compound & symmetry & functional & enthalpy of formation [eV atom⁻¹] \\
\hline
LiGaH$_{4}$ (lithium gallium hydride) & No. 63 & r2SCAN+rVV10 & -0.15 \\
SrPb2S3 & P-3m1 & r²SCAN & -1.26 \\